DFT results

| Formula | Space group | Case | Theory | Remark | Energy of formation [eV/atom] |
|---|---|---|---|---|---|
| orthorhombic BaGdAgTe3 | Cmcm | - | r²SCAN | - | -1.5 |
| CaRh6Sn6 | Immm | - | r²SCAN | - | -0.5 |
| ErICl2 | C2/m | - | r2SCAN+rVV10 | - | -2.3 |
| orthorhombic Sc2Cu2Sn | Cmmm | - | r2SCAN+SOC | - | -0.5 |
| orthorhombic Al2SnO4 | Ama2 | - | r²SCAN | - | -2.7 |
| tetragonal SrAu3Al4 | P4/mmm | - | r²SCAN | - | -0.6 |
| tetragonal MoPd12Sn3 | P4/mmm | - | r²SCAN | - | -0.4 |
| SiCl2F3I | Cmce | - | r2SCAN+rVV10 | - | -2.0 |
| rhombohedral Sc2GaN | R-3m | - | r²SCAN | - | -1.3 |
| trigonal RhPt2Sn2 | P-3m1 | - | r²SCAN | - | -0.4 |
| rhombohedral ordered Cd0.4Hg0.2Zn0.4Te | R3m | R3m chemical order, 10% hetero-pairs | SG4 | doubtful: it includes the strain energy of another functional's geometry | -0.3 |
| monoclinic CuGaOS | P21/c | - | r²SCAN | - | -1.1 |